Q: What does r2SCAN with HSE06 band edges give for interstitial H in Li2PtH6 in Fm-3m (in equilibrium with the phases into which the crystal would decompose)?
A: The formation energy ΔEf with the Fermi level at the center of the bandgap is 0.73 eV.

Task: estimate the r2SCAN with HSE06 band edges result for a P vacancy in Ca4AsPO in I4mm, #107 (under the most favorable growth conditions for the defect) (remark: further charges may be stable).
Answer: formation energy ΔEf with the Fermi level at the center of the bandgap 0.07 eV